SevenNet-0 (machine-learned potential) predicts that PbZrP2O8 (C2/m) has a unit cell volume of 354.1 Å³ and a number of formula units Z of 2.
r2SCAN meta-GGA gives Cd3Re(H2PO3)8·4H2O (P1) a conventional cell volume (Z = 1) of 654.7 Å³.
BEEF-vdW predicts that AlRhIrSc (I-4m2) has a cell volume V of 122.0 Å³ and a number of formula units Z of 2.
r2SCAN meta-GGA gives MnRb4Se3 (P63/mmc) a unit-cell volume (Z = 2) of 713.4 Å³.